Au₂MgS₄ [I4₁/a, No. 88] by PBEsol -> shear modulus (Hill average) 30.11 GPa, Young's modulus (Hill average) 79.21 GPa, elastic constant C11 107.8 GPa, elastic constant C12 44.06 GPa, elastic constant C13 51.51 GPa
InNO₂Zn₂ [Cmc2₁, No. 36] by PBEsol -> shear modulus (Hill average) 42.64 GPa, Young's modulus (Hill average) 115.8 GPa, Poisson's ratio (Hill average) 0.358, longitudinal speed of sound in a polycrystal 5.571 km/s, transverse speed of sound in a polycrystal 2.619 km/s
CaSb₂Zn [I4/mmm, No. 139] by r2SCAN -> shear modulus (Hill average) 24.60 GPa, Young's modulus (Hill average) 62.30 GPa, elastic constant C11 105.5 GPa, elastic constant C12 36.93 GPa, elastic constant C13 18.83 GPa, elastic constant C33 60.65 GPa
FeV₁₁ [Immm, No. 71] by PET-OMat-S (machine-learned potential) -> shear modulus (Hill average) 26.76 GPa, Young's modulus (Hill average) 76.47 GPa, Poisson's ratio (Hill average) 0.429, longitudinal speed of sound in a polycrystal 5.744 km/s, transverse speed of sound in a polycrystal 2.026 km/s, elastic Debye temperature 290.9 K
Ir2NiGe4 [C2/m] by MACE-MPA-0 (machine-learned potential) -> shear modulus (Hill average) 43.26 GPa, Young's modulus (Hill average) 113.5 GPa, Poisson's ratio (Hill average) 0.312, longitudinal speed of sound in a polycrystal 3.930 km/s, transverse speed of sound in a polycrystal 2.054 km/s, elastic Debye temperature 266.2 K
MgVPO2F8 [Cm] by PET-OMat-S+D3(BJ) (machine-learned potential) (remark: doubtful: the cell is unstable against strain in DFT) -> shear modulus (Hill average) 14.08 GPa, Young's modulus (Hill average) 35.15 GPa, Poisson's ratio (Hill average) 0.248
Ag₂HgPbS₂Se₂ [Fmm2, No. 42] by PET-OMat-S (machine-learned potential) -> shear modulus (Hill average) 12.37 GPa, Young's modulus (Hill average) 33.96 GPa, Poisson's ratio (Hill average) 0.373, longitudinal speed of sound in a polycrystal 3.117 km/s, transverse speed of sound in a polycrystal 1.405 km/s, elastic Debye temperature 155.3 K
Ta6NiAl [Pm-3] by PET-OMat-S (machine-learned potential) -> shear modulus (Hill average) 80.96 GPa, Young's modulus (Hill average) 210.2 GPa, elastic constant C11 347.6 GPa, elastic constant C12 86.59 GPa, elastic constant C44 58.22 GPa, Poisson's ratio (Hill average) 0.298
Ir₂Zn₃ [P3̄m1, No. 164] by PET-OMat-S (machine-learned potential) -> shear modulus (Hill average) 43.21 GPa, Young's modulus (Hill average) 117.5 GPa, elastic constant C11 207.0 GPa, elastic constant C12 108.3 GPa, elastic constant C13 81.44 GPa, elastic constant C33 304.6 GPa
EuLi₄P₃ [P4/mmm, No. 123] by SevenNet-0 (machine-learned potential) -> shear modulus (Hill average) 29.78 GPa, Young's modulus (Hill average) 73.06 GPa, elastic constant C11 89.10 GPa, elastic constant C12 16.50 GPa, elastic constant C13 28.53 GPa, elastic constant C33 75.68 GPa
PS₂Y₃ [P3̄m1, No. 164] by PET-OMat-S (machine-learned potential) -> shear modulus (Hill average) 47.67 GPa, Young's modulus (Hill average) 121.1 GPa, elastic constant C11 149.7 GPa, elastic constant C12 47.35 GPa, elastic constant C13 67.35 GPa, elastic constant C33 125.7 GPa
CaCuLa [Cmcm, No. 63] by SevenNet-l3i5 (machine-learned potential) -> shear modulus (Hill average) 9.32 GPa, Young's modulus (Hill average) 25.46 GPa, Poisson's ratio (Hill average) 0.366, longitudinal speed of sound in a polycrystal 3.162 km/s, transverse speed of sound in a polycrystal 1.452 km/s, elastic Debye temperature 156.1 K
La₅RuSn₂ [Pbam, No. 55] by PET-OMat-S (machine-learned potential) -> shear modulus (Hill average) 20.75 GPa, Young's modulus (Hill average) 53.95 GPa, Poisson's ratio (Hill average) 0.300, longitudinal speed of sound in a polycrystal 3.301 km/s, transverse speed of sound in a polycrystal 1.764 km/s, elastic Debye temperature 184.5 K
AlHRbSb [P6₃mc, No. 186] by PET-OMAD-S (machine-learned potential) -> shear modulus (Hill average) 17.31 GPa, Young's modulus (Hill average) 42.66 GPa, elastic constant C11 58.55 GPa, elastic constant C12 23.42 GPa, elastic constant C13 10.99 GPa, elastic constant C33 39.57 GPa
Ba₄O₁₀Zr₃ [I4/mmm, No. 139] by MACE-MPA-0 (machine-learned potential) -> shear modulus (Hill average) 67.46 GPa, Young's modulus (Hill average) 171.8 GPa, elastic constant C11 240.4 GPa, elastic constant C12 67.79 GPa, elastic constant C13 73.05 GPa, elastic constant C33 229.4 GPa
ordered In₁.₅Al₀.₅S₃ [R3, No. 146] by MACE-MPA-0 (machine-learned potential) -> shear modulus (Hill average) 25.69 GPa, Young's modulus (Hill average) 69.41 GPa, elastic constant C11 123.5 GPa, elastic constant C12 69.77 GPa, elastic constant C13 49.53 GPa, elastic constant C33 117.5 GPa
Mn₅Si [Cmmm, No. 65] by PET-OMat-S (machine-learned potential) -> shear modulus (Hill average) 88.37 GPa, Young's modulus (Hill average) 227.7 GPa, Poisson's ratio (Hill average) 0.288, longitudinal speed of sound in a polycrystal 6.244 km/s, transverse speed of sound in a polycrystal 3.405 km/s, elastic Debye temperature 508.5 K
BaP₂O₆ (barium metaphosphate) [P3̄1m, No. 162] by PBEsol -> shear modulus (Hill average) 77.87 GPa, Young's modulus (Hill average) 198.2 GPa, elastic constant C11 339.1 GPa, elastic constant C12 100.6 GPa, elastic constant C13 58.79 GPa
Fe₃GaSn₂ [P6/mmm, No. 191] by MACE-MPA-0 (machine-learned potential) -> shear modulus (Hill average) 56.13 GPa, Young's modulus (Hill average) 143.1 GPa, elastic constant C11 183.4 GPa, elastic constant C12 84.95 GPa, elastic constant C13 46.63 GPa, elastic constant C33 230.6 GPa
AlCd₂HfPd₄ [P4/nmm, No. 129], 2 + 2 superlattice by PET-MAD-S 1.6 (machine-learned potential) -> shear modulus (Hill average) 30.23 GPa, Young's modulus (Hill average) 84.32 GPa, Poisson's ratio (Hill average) 0.395, longitudinal speed of sound in a polycrystal 4.016 km/s, transverse speed of sound in a polycrystal 1.676 km/s, elastic Debye temperature 221.7 K
MgSe₄Tl₂ [P4̄2m, No. 111] by PBEsol -> shear modulus (Hill average) 13.99 GPa, Young's modulus (Hill average) 36.12 GPa, elastic constant C11 42.75 GPa, elastic constant C12 27.37 GPa, elastic constant C13 22.30 GPa
As₄HgMg₄Zn₃ [P1, No. 1] by PBEsol -> shear modulus (Hill average) 16.81 GPa, Young's modulus (Hill average) 45.59 GPa, Poisson's ratio (Hill average) 0.356, longitudinal speed of sound in a polycrystal 3.755 km/s, transverse speed of sound in a polycrystal 1.775 km/s, elastic Debye temperature 217.0 K
F₂Ra₂Te [I4/mmm, No. 139] by PET-MAD-S 1.6 (machine-learned potential) -> shear modulus (Hill average) 11.50 GPa, Young's modulus (Hill average) 29.98 GPa, elastic constant C11 56.51 GPa, elastic constant C12 8.02 GPa, elastic constant C13 15.19 GPa, elastic constant C33 39.57 GPa
HfO₃Sn [R3m, No. 160] by SevenNet-0 (machine-learned potential) -> shear modulus (Hill average) 43.21 GPa, Young's modulus (Hill average) 113.8 GPa, highest zone-centre vibration of the computed cell 742.5 cm⁻¹, Poisson's ratio (Hill average) 0.317, longitudinal speed of sound in a polycrystal 4.538 km/s, transverse speed of sound in a polycrystal 2.349 km/s